compound; symmetry; method; result
BiNi2BP2O10; #11; r²SCAN+U; "absolute value of the nuclear quadrupole coupling constant of nickel 15.5 MHz; frequency of the uppermost Ni NQR line 8.81 MHz; EFG V_zz (B) 0.48 ×10²¹ V/m²; EFG asymmetry parameter η at the B site 0.82; absolute value of the nuclear quadrupole coupling constant of boron 0.473 MHz; frequency of the uppermost B NQR line 0.262 MHz"
SrLaMnTaO6; Pc; r²SCAN+U; "absolute value of the nuclear quadrupole coupling constant of lanthanum 53.6 MHz; frequency of the uppermost La NQR line 11.4 MHz; EFG V_zz (Mn) 0.58 ×10²¹ V/m²; EFG asymmetry parameter η at the Mn site 0.94; absolute value of the nuclear quadrupole coupling constant of manganese 4.61 MHz; frequency of the uppermost Mn NQR line 1.23 MHz"
CrNi; #123; r²SCAN; "absolute value of the nuclear quadrupole coupling constant of nickel 3.09 MHz; frequency of the uppermost Ni NQR line 1.55 MHz"
Pu2AsO2; #164; r²SCAN; "absolute value of the nuclear quadrupole coupling constant of oxygen 0.868 MHz; frequency of the uppermost O NQR line 0.254 MHz"
SrNiPdIn5; #44; r²SCAN; "absolute value of the nuclear quadrupole coupling constant of nickel 2.51 MHz; frequency of the uppermost Ni NQR line 1.38 MHz; EFG V_zz (Pd) 1.33 ×10²¹ V/m²; EFG asymmetry parameter η at the Pd site 0.96; absolute value of the nuclear quadrupole coupling constant of palladium 21.2 MHz; frequency of the uppermost Pd NQR line 5.64 MHz"
Rb2CaPbSb2; #72; r²SCAN+rVV10; "absolute value of the nuclear quadrupole coupling constant of antimony 231 MHz; frequency of the uppermost Sb NQR line 61.5 MHz"
NbO; #221; r²SCAN; "absolute value of the nuclear quadrupole coupling constant of oxygen 0.999 MHz; frequency of the uppermost O NQR line 0.300 MHz"
RbBa(CO3)F; #187; r²SCAN; "absolute value of the nuclear quadrupole coupling constant of oxygen 7.16 MHz; frequency of the uppermost O NQR line 1.90 MHz; EFG V_zz (F) -1.79 ×10²¹ V/m²; EFG asymmetry parameter η at the F site 0.00"
Ca2Pt4Ge3Bi; #115; r²SCAN; "absolute value of the nuclear quadrupole coupling constant of bismuth 338 MHz; frequency of the uppermost Bi NQR line 56.3 MHz"
MgNiRh2; I-4m2; r²SCAN; "absolute value of the nuclear quadrupole coupling constant of nickel 0.747 MHz; frequency of the uppermost Ni NQR line 0.374 MHz"
Ga2AlVO6; #15; r²SCAN+U; "absolute value of the nuclear quadrupole coupling constant of aluminum 3.30 MHz; frequency of the uppermost Al NQR line 0.939 MHz; EFG V_zz (V) -7.10 ×10²¹ V/m²; EFG asymmetry parameter η at the V site 0.49; absolute value of the nuclear quadrupole coupling constant of vanadium 8.93 MHz; frequency of the uppermost V NQR line 1.87 MHz"
Ba2MgZnSb4; I-4m2; r²SCAN+rVV10; "absolute value of the nuclear quadrupole coupling constant of magnesium 1.81 MHz; frequency of the uppermost Mg NQR line 0.543 MHz; EFG V_zz (Zn) -0.01 ×10²¹ V/m²"
Ni2MnGe; #123; r²SCAN; "absolute value of the nuclear quadrupole coupling constant of manganese 35.7 MHz; frequency of the uppermost Mn NQR line 10.7 MHz; EFG V_zz (Ge) 2.95 ×10²¹ V/m²; EFG asymmetry parameter η at the Ge site 0.55; absolute value of the nuclear quadrupole coupling constant of germanium 14.0 MHz; frequency of the uppermost Ge NQR line 2.27 MHz"
SrPdAgGa2; I-4m2; r²SCAN; "absolute value of the nuclear quadrupole coupling constant of palladium 86.5 MHz; frequency of the uppermost Pd NQR line 25.9 MHz; EFG V_zz (Ag) 5.32 ×10²¹ V/m²; EFG asymmetry parameter η at the Ag site 0.00; EFG V_zz (Ga) 1.28 ×10²¹ V/m²; EFG asymmetry parameter η at the Ga site 0.51"
ZnAl2SiO6; C2/c; r²SCAN; "absolute value of the nuclear quadrupole coupling constant of aluminum 9.02 MHz; frequency of the uppermost Al NQR line 2.62 MHz; EFG V_zz (Si) -2.32 ×10²¹ V/m²; EFG asymmetry parameter η at the Si site 0.62"
SrCa6Mg2; #12; r²SCAN; "absolute value of the nuclear quadrupole coupling constant of magnesium 0.354 MHz; frequency of the uppermost Mg NQR line 0.094 MHz"
Ba2LaIn2Bi4; C2/m; r²SCAN+rVV10; "absolute value of the nuclear quadrupole coupling constant of lanthanum 32.7 MHz; frequency of the uppermost La NQR line 6.97 MHz; EFG V_zz (In) -6.78 ×10²¹ V/m²; EFG asymmetry parameter η at the In site 0.76; absolute value of the nuclear quadrupole coupling constant of indium 127 MHz; frequency of the uppermost In NQR line 20.1 MHz"
LaRuGeSi2; I4mm; r²SCAN; "absolute value of the nuclear quadrupole coupling constant of ruthenium 19.3 MHz; frequency of the uppermost Ru NQR line 5.78 MHz; EFG V_zz (Ge) -8.28 ×10²¹ V/m²; EFG asymmetry parameter η at the Ge site 0.00; absolute value of the nuclear quadrupole coupling constant of germanium 39.2 MHz; frequency of the uppermost Ge NQR line 6.54 MHz"
WTeO6; #148; r²SCAN; "absolute value of the nuclear quadrupole coupling constant of oxygen 7.32 MHz; frequency of the uppermost O NQR line 2.19 MHz"
Sr2Mg4Sn3Bi; #115; r²SCAN; "absolute value of the nuclear quadrupole coupling constant of bismuth 486 MHz; frequency of the uppermost Bi NQR line 81.1 MHz"
LiVSi2O6; P21/c; r²SCAN+U; "absolute value of the nuclear quadrupole coupling constant of vanadium 10.4 MHz; frequency of the uppermost V NQR line 2.23 MHz"